Compound & Space group & Method & Result \\
\hline
tetragonal CuNiZrSi$_{2}$ & No. 119 & hybrid DFT (HSE06) & unit cell volume (Z = 2) 138.6 Å³ \\
monoclinic Zr$_{3}$MnN$_{5}$ & No. 14 & DFT (r2SCAN) & cell volume 465.8 Å³; number of formula units Z 4 \\
monoclinic P$_{2}$TeS$_{8}$ & No. 12 & HSE06+D3 & conventional cell volume 602.6 Å³; number of formula units Z 2 \\
orthorhombic ZrCuNaTe$_{3}$ & No. 62 & hybrid DFT (HSE06) & unit cell volume (Z = 4) 666.7 Å³ \\
monoclinic CI$_{3}$F$_{3}$Ge & No. 12 & r2SCAN+D3(BJ) & cell volume 938.8 Å³; number of atoms in the cell 32 \\
tetragonal Zr$_{2}$HTe & No. 129 & r2SCAN+rVV10 & unit cell volume 151.5 Å³; number of atoms in the cell 8; volume per atom 18.94 Å³ \\
H2InIBr4 & P1 & r2SCAN+D4 & cell volume V (Z = 1) 248.6 Å³; volume per atom 31.07 Å³ \\
tetragonal ordered InAs$_{0.8}$Sb$_{0.2}$ & No. 119 & vdW-DF3-opt2 & conventional cell volume (20 atoms) 604.5 Å³ \\
tetragonal Ag$_{5}$NO$_{4}$Se & No. 129 & DFT (PBEsol) & volume of the conventional unit cell 312.0 Å³; number of formula units Z 2 \\
rhombohedral Ni$_{2}$Fe$_{3}$ & No. 166 & DFT (PBEsol) & unit cell volume (hexagonal axes, 15 atoms) 165.4 Å³ \\
hexagonal Nb$_{4}$MnTe$_{8}$ & No. 194 & r2SCAN+rVV10 & unit cell volume (Z = 2) 666.9 Å³; volume per atom 25.65 Å³ \\
Nb2O2IBr3 & P1 & r2SCAN+D3(BJ)-ATM & unit cell volume 194.0 Å³; number of formula units Z 1 \\